Calculated properties

[DFT (r2SCAN)] PbSnIn2Cu8Sb4 in Cmmm: D_calc = 8.144 g/cm³, mean nearest-neighbour distance = 2.675 angstrom, lattice parameter along the a axis = 8.059 angstrom, lattice parameter b = 10.98 angstrom, cell length c = 7.145 angstrom, mean Cu-site bond distance (CN = 6) = 2.711 angstrom
[DFT (r2SCAN)] PtMg4Y9 in P6_3/mmc: mean Bader basin volume V_Bader of Y = 26.9 Å^3, mean Bader basin volume V_Bader of Mg = 30.9 Å^3, mean Bader basin volume V_Bader of Pt = 39.5 Å^3
[DFT (r2SCAN)] La8AgAl2 in Immm: mean Bader basin volume V_Bader of La = 30.4 Å^3, mean Bader basin volume V_Bader of Ag = 34.6 Å^3, mean Bader basin volume V_Bader of Al = 33.5 Å^3
[r2SCAN+U] CoEuLaH6 in F-43m: Curie point = 112 K, molecular-field ordering temperature = 177 K, paramagnetic Curie temperature θp = 128 K, spin-wave bandwidth = 74 meV
[DFT (r2SCAN)] Zn2AuPd in Pmma: PDOS(EF) of palladium 4d orbitals per eV per atom of Pd = 0.17, PDOS(EF) of gold 5d orbitals per eV per atom of Au = 0.058, PDOS(EF) of zinc 3d orbitals per eV per atom of Zn = 0.006
[DFT (r2SCAN)] Ni6Nb5Ta2 in R-3m: electric field gradient (EFG) Vzz at tantalum nuclei = -16.7 ×10²¹ V/m², Ta quadrupolar asymmetry parameter ηQ = 0.00, magnitude of the Ta quadrupole coupling constant = 1282 MHz, highest-frequency Ta NQR line = 275 MHz, electric field gradient (EFG) Vzz at nickel nuclei = 0.93 ×10²¹ V/m², Ni quadrupolar asymmetry parameter ηQ = 0.49
[r2SCAN + SOC] PbC4NH5S2 in P-1, hole carriers: maximum S²σ/τ at 300 K = 15 ×10¹⁰ W/(m K² s), maximum S²σ/τ at 600 K = 29 ×10¹⁰ W/(m K² s), maximum S²σ/τ at 900 K = 37 ×10¹⁰ W/(m K² s)
[PET-OMAD-S (machine-learned potential)] Zn3CdBe3Se7 in R3m: frequency of the lowest Γ-point optical mode (negative values denote imaginary frequencies) = 22.07 cm⁻¹, directionally averaged lattice thermal conductivity κL at 300 K = 8.088 W m⁻¹ K⁻¹, phonon thermal conductivity κph in the plane normal to c at 300 K = 9.566 W m⁻¹ K⁻¹, κL,c(300 K) = 5.131 W m⁻¹ K⁻¹, average lattice thermal conductivity of the isotopically pure crystal at 300 K = 8.615 W m⁻¹ K⁻¹